First-principles data

Crystal, Symmetry, Method, Mean Bader charge (Na) [e], Mean Bader charge (Bi) [e], Mean Bader charge (Hg) [e], Mean Bader charge (F) [e]
trigonal HgBiNaF₆, P3, r2SCAN meta-GGA, 0.91, 2.28, 1.38, -0.76